tetragonal Sr₂MnReSi₂ (P4̄m2, tetragonal) by GGA-PBEsol (remark: doubtful: the cell and its end members may not have kept one structure) → enthalpy of mixing ΔH_mix from the P4/nmm end members SrMnSi and SrReSi -13.16 meV/atom